r²SCAN+rVV10 gives Cs4Ga3BTe8 (space group Cc) a total spin moment of 0.00 μB per formula unit.
DFT (r2SCAN) predicts that NdRuSi3 (space group I4mm) (remark: 4f moments left out) has a total spin moment of 0.00 μB per formula unit.